Calculated properties

Calculations on interstitial N in PbSnTe2 (P4/mmm) with r2SCAN+rVV10, against HSE06's band edges yield an ionisation energy of the defect's deepest level with respect to the closer band edge of 0.13 eV. Calculations on interstitial H in HgCdTe2 (P-4m2) with a hydrogen-like model (on r2SCAN+rVV10's band mass) (remark: a hydrogen-like estimate) yield an ionisation energy of the defect's deepest level with respect to the closer band edge of 0.00 eV and a donor ionization energy ΔED from the conduction band edge of 0.00 eV. Calculations on a sulfur-for-chlorine substitution (S_Cl) in MgZnGeSeBrCl₃ (Pm) with r2SCAN+rVV10, against HSE06's band edges (remark: relaxed again to a c axis 7% shorter than its try's) yield an ionisation energy of the defect's deepest level with respect to the closer band edge of 1.07 eV and a dopant acceptor ionisation energy from the valence-band edge of 1.07 eV.